DFT results

With r2SCAN, we obtain for Ca5Ge2Si (I4/mcm) a Drude plasma frequency of 0.78 eV, a Fermi-surface rms average of vF of 1.83 ×10⁵ m/s, a product of resistivity and mean free path of 180 ×10⁻¹⁶ Ω m², a lowest plasma frequency ωp of 0.75 eV, a largest principal plasma frequency of 0.80 eV and a ρ × λ (best axis) of 162 ×10⁻¹⁶ Ω m². Calculations on TiPt2Se4Te2 (P-3m1) (+2% uniaxial strain along [11-20]) with r2SCAN+rVV10 yield a net spin moment of 0.03 μB per atom. Calculations on Li2NpSnBr8 (P-1) with r2SCAN+U yield an onset of opposite-spin states below the top of the valence band of 0.10 eV and a width of the fully spin-polarized energy window above the CBM of 0.82 eV. With rev-vdW-DF2, we obtain for a neutral Cu-on-Se antisite (next to 2 Cu and 2 Pd) in PdCu2Se4 (Imma) (28-atom cell, from the pure elements) (remark: doubtful: it includes the strain energy of another functional's geometry) a defect formation energy of 1.45 eV. Calculations on Ba2AgGa (No. 123) with r2SCAN yield a number of 5p electrons per barium atom in filled states of 6.0, a normalized first moment of the occupied Ba 5p projected density of states about EF of -14.06 eV, a number of 4d electrons per silver atom in filled states of 9.9, a normalized first moment of the occupied Ag 4d projected density of states about EF of -4.74 eV, a number of 4s electrons per gallium atom in filled states of 1.7 and a normalized first moment of the occupied Ga 4s projected density of states about EF of -5.55 eV. With r2SCAN, we obtain for LaPtAs (No. 187) a density of states within about 0.4 eV of the Fermi energy of 0.325 states/eV per atom. Calculations on LiTiI4 (No. 10) with r2SCAN+U+rVV10 yield an electron effective mass m* of 8.20 mₑ. Calculations on Hg2Zn3S5 (Imm2) with r2SCANh yield a calculated smallest direct gap of 1.77 eV, a calculated band gap with SOC of 1.77 eV, a density of 5.76 g/cm^3 and an energy relative to competing phases of 22 meV/atom. Calculations on La3Mn2N5 (No. 71) with r2SCAN yield a density of states at the Fermi energy of 0.18 per eV per atom. Calculations on K6MnF8 (No. 225) with HSE06 yield a max. abs. magnetic moment per Mn atom (within atomic spheres) of 4.30 μB. With r2SCAN, we obtain for LiPd3H4 (No. 139) a shear elastic modulus of 38 GPa and an E of 104 GPa. Calculations on Li2CdNiF6 (R3) with r2SCAN+U yield a μ_0M_s of 0.21 T. With r2SCAN, we obtain for ordered PdGa0.25Al0.75 (No. 166) a colour parameter L* of 72, a redness (a*) of 33, a CIE 1976 b* coordinate of 18 and a CIELAB chroma C* of 37. With r2SCAN+rVV10, we obtain for K2CaSnS4 (I-42m) an effective mass of conduction electrons within the a–b plane of 0.56 mₑ and a me* along c of 0.46 mₑ. With SevenNet-0 (machine-learned potential), we obtain for Sc4Ru3Co (No. 139) a G_Hill of 41.51 GPa, an aggregate Young's modulus Y (VRH) of 114.2 GPa, a C11 of 205.8 GPa, a C12 of 136.3 GPa, a C13 of 118.2 GPa and a C33 of 219.1 GPa. Calculations on Mo3Pb (No. 223) with PBEsol (remark: without LO-TO splitting) yield a highest Γ-point phonon frequency of 215 1/cm.